Computed values

Within r2SCAN+rVV10, Sr5Sn2As6 (Pbam) (300 K) is found to have a lattice contribution to the thermal conductivity parallel to a of 1.4 W/m·K, a κ_L along b of 1.3 W/m·K and a lattice thermal conductivity along the c axis of 2.9 W/m·K.
Within r2SCAN+rVV10, the ordered Mg0.75Hg0.25Se(1 0 3) surface (I-42m) is found to have an E_surf of 0.65 J/m^2.
C8H6Br2CdN4 (Cmcm) was studied in r2SCAN+rVV10 (remark: has imaginary modes), where its most negative vibrational frequency of the lattice equals -38 cm^-1 and its highest phonon frequency ω_max equals 3218 cm^-1.
BaSr3Au3 (Cmcm) was studied in r²SCAN, where its visible light transmission (VLT) through a 10 nm film equals 51 %, its energy width ΔE of the hyperbolic window equals 0.00 eV and its avg. Im ε_inter for λ from 800 to 2500 nm equals 28.
V6GaSi (Amm2) was studied in r²SCAN, where its minimum vanadium–silicon bond distance d_min equals 2.53 angstrom, its V–V nearest-neighbor distance equals 2.53 angstrom and its minimum vanadium–gallium bond distance d_min equals 2.54 angstrom.
TiCu2Al3 (P4/mmm) was studied in HSE (remark: without LO-TO splitting), where its highest Γ-point phonon frequency equals 315 cm^-1.
Within a hydrogen-like model (on r2SCAN's band mass), interstitial Li in InGa7As8 (F-43m) (remark: a hydrogen-like estimate) is found to have a donor CTL below the CB minimum of 0.00 eV and a distance of the deepest charge transition level from the closer band edge of 0.00 eV.
Within r²SCAN, BaPd2Ga (Pmmn) (remark: metallic, and in good metals electrons carry most of the heat) is found to have a bulk-to-shear modulus ratio of 2.93, a longitudinal sound velocity v_L of 3.33 km/s, a v_t of 1.61 km/s, a Debye sound velocity v_D of 1.81 km/s, a θ_Debye of 188 K and a κ_min of 0.44 W/m·K.
V4WFe (P4/mmm) was studied in r²SCAN, where its interband ε_2 at 3 eV equals 23 and its interband ε_2 at 5 eV equals 12.
Within HSE06+SOC, Al0.3125Ga0.6875As/AlAs on GaAs(001) is found to have an E_c(second layer) - E_c(first layer) of -0.154 eV, an E_v(first layer) - E_v(second layer) of 0.408 eV, a calculated band gap E_g of the first layer of 1.718 eV and a calculated band gap E_g of the second layer of 1.971 eV.
A substitutional gallium impurity at the aluminum site complexed with interstitial nitrogen (Ga_Al–N_i) in w-AlN was studied in HSE, where its metastable trap level E_t − E_v (3−/2−) equals 4.20 eV and its metastable trap depth E_c − E_t (3−/2−) equals 1.39 eV.
Within HSE, ordered Cs0.5K0.5HI2 (I422) is found to have an effective mass of electrons of 0.33 m_0.
Within r2SCAN+U, BaCoTeO5 (C2/c) is found to have a maximum integrated spin magnetization within an atomic sphere of 2.50 Bohr magnetons.
Ru3Rh2Co5 (P3m1) was studied in GGA-PBEsol (remark: doubtful), where its ΔH_f equals 0.11 eV atom⁻¹.
Within r²SCAN, MoRu3 (P-6m2) is found to have an electrical resistivity along the a axis at 300 K of 16 μΩ-cm and a ρ (I ∥ c) at 300 K of 22 μΩ-cm.
Within r2SCAN+SOC, Pd2NiGa (Fmmm) is found to have a m_orb(Ni) for M ∥ b of 0.047 Bohr magnetons.